DFT results

r2SCAN predicts that Hf2N2O (I4/mmm) (remark: doubtful; without LO-TO splitting) has a highest zone-center phonon frequency of 801 cm⁻¹.

Experiment gives TlCrS2 (phase not stated) a Curie temperature of 125 K (powder) and a Curie-Weiss temperature of 120 K (powder, magnetic susceptibility). r2SCAN predicts that TlCrS2 (R3m) has a Curie temperature of 66 K, a mean field temperature of 185 K, a Curie Weiss temperature of 185 K and a magnon bandwidth of 49 meV.